Calculated properties

Crystal & Symmetry & Functional & Remark & Result \\
\hline
Ni2PdGe4 & R-3m & r2SCAN meta-GGA & - & cell volume V (hexagonal axes) 319.0 Å³; number of formula units Z 3; volume per atom 15.19 Å³ \\
Y2BiO2 & I4/mmm & r2SCAN meta-GGA & - & cell volume V 201.9 Å³; number of formula units Z 2 \\
rock salt vanadium nitride & No. 225 & PET-OMat-S (machine-learned potential) & - & cell volume V 70.24 Å³; number of atoms in the cell 8 \\
Cu3P & P6322 & MACE-MPA-0 (machine-learned potential) & - & cell volume V 114.0 Å³; number of formula units Z 2 \\
Tl2CaHgF6 & P-1 & r2SCAN meta-GGA & - & cell volume V (10 atoms) 176.8 Å³ \\
C6H7NS3 & No. 11 & r2SCAN+D3(BJ) & - & cell volume V 402.5 Å³; number of atoms in the cell 34 \\
NbGe2 & I4/mmm & DFT (PBE) & - & cell volume V 100.9 Å³; number of atoms in the cell 6; volume per atom 16.82 Å³ \\
Ge2Ni3PdSi2 & No. 6 & DFT (PBE) & - & cell volume V (Z = 1) 109.7 Å³; volume per atom 13.71 Å³ \\
Cu4HfMg2Zr & No. 123 & DFT (PBEsol) & - & cell volume V 124.4 Å³; number of formula units Z 1 \\
BiO6Pb2V & No. 25 & MACE-MPA-0 (machine-learned potential) & - & cell volume V 173.0 Å³; number of formula units Z 1 \\
MgNi4O8 & R-3m & DFT (PBEsol) & - & cell volume V (hexagonal axes) 396.0 Å³; number of atoms in the cell 39 \\
HoPt2Ge & Pnma & DFT (PBE) & - & cell volume V (Z = 4) 294.6 Å³ \\
CaMg2Pt2 & No. 139 & DFT-LDA & - & cell volume V (Z = 2) 195.7 Å³ \\
Pt2Si2Th & No. 69 & r2SCAN+SOC & - & cell volume V (Z = 4) 358.4 Å³ \\
AuMn3N & No. 115 & SevenNet-0 (machine-learned potential) & doubtful & cell volume V (5 atoms) 61.58 Å³ \\
Ca2O8SnTi2 & No. 12 & DFT (PBEsol) & - & cell volume V 331.8 Å³; number of formula units Z 2 \\
AuBa24Mo7O48 & No. 2 & r2SCAN meta-GGA & - & cell volume V 1296 Å³; number of atoms in the cell 80; volume per atom 16.20 Å³ \\
KRb3H4Po4 & Imm2 & HSE06 hybrid DFT & - & cell volume V 822.7 Å³; number of formula units Z 2 \\
MnO6TeTl2 & No. 163 & r2SCAN meta-GGA & - & cell volume V (Z = 2) 349.0 Å³; volume per atom 17.45 Å³ \\
ordered Hg0.5Zn0.5SnS2 & No. 129 & rVV10 & - & cell volume V 403.7 Å³; number of atoms in the cell 16; volume per atom 25.23 Å³ \\
Cr2C & I4/mcm & WC & - & cell volume V (12 atoms) 105.5 Å³ \\
Fe4Hf3Sn & No. 166 & DFT (PBEsol) & - & cell volume V (hexagonal axes, 24 atoms) 350.7 Å³ \\
GeSbTi & No. 129 & DFT (PBE) & - & cell volume V (Z = 2) 114.7 Å³; volume per atom 19.12 Å³ \\
GaPt2Sc & No. 194 & TM & - & cell volume V 134.9 Å³; number of formula units Z 2 \\
Cu4IrO4 & No. 69 & r2SCAN meta-GGA & - & cell volume V (Z = 32) 3174 Å³; volume per atom 11.02 Å³ \\
CdF6InW & No. 149 & HSE06 hybrid DFT & doubtful: the cells may be in different spin or electronic states, so their differences needn't come from the stated change & cell volume V (9 atoms) 209.0 Å³ \\
Mn3O6Se & No. 148 & CHGNet 0.3.0 (machine-learned potential) & - & cell volume V (hexagonal axes) 709.1 Å³; number of formula units Z 6 \\
Al2Mn & No. 123 & r2SCAN meta-GGA & - & cell volume V 49.29 Å³; number of atoms in the cell 3 \\
AlAuSc & No. 190 & r2SCAN meta-GGA & - & cell volume V 331.0 Å³; number of formula units Z 6 \\
Mo10CuAgAl4 & I-42m & r2SCAN meta-GGA & - & cell volume V (32 atoms) 488.2 Å³; volume per atom 15.26 Å³ \\
B6Bi & Pm-3m & r2SCAN meta-GGA & - & cell volume V (Z = 1) 74.69 Å³ \\
Al3GaP3Sb & No. 8 & DFT-LDA & - & cell volume V 349.3 Å³; number of formula units Z 2; volume per atom 21.83 Å³ \\